Simulation summary

Crystal; Symmetry; Theory; Smallest eigenvalue of the plasma frequency tensor [eV]; Ratio of the second-largest to the largest principal plasma energy; Solar absorptance of a flat surface [%]; Daylight transmittance at a film thickness of 10 nm [%]; −Re(ε)/Im(ε) at a wavelength of 633 nm; Reflectance (633 nm) [%]
Ca3Sc4O8; Cmcm; r2SCAN; 0.90; 0.96; 58; 93; 0.51; 35
In2SnSe3; P-3m1; r2SCAN+rVV10; 3.78; 0.98; 47; 30; 0.00; 34